DFT results

With SevenNet-l3i5 (machine-learned potential), we obtain for CdSn3Te4 (space group P-43m) a cell volume (8 atoms) of 361.4 Å³ and a volume per atom of 45.17 Å³.
Calculations on U2O3Cl4 (space group C2/m) with r2SCAN+rVV10 yield a cell volume of 408.2 Å³ and a number of atoms in the cell of 18.
With optPBE-vdW, we obtain for Cs2AgTaSe4 (space group Fddd) a cell volume (Z = 8) of 2329 Å³.
With r2SCAN meta-GGA, we obtain for tetragonal BaWO4 a cell volume (24 atoms) of 404.6 Å³.